DFT results

EuAl2Ge2 in P-3m1
functional: r2SCAN
formation energy: -0.5 eV per atom

Tl2HgSiSe4 in I-42m
functional: r²SCANh
formation energy: -0.5 eV per atom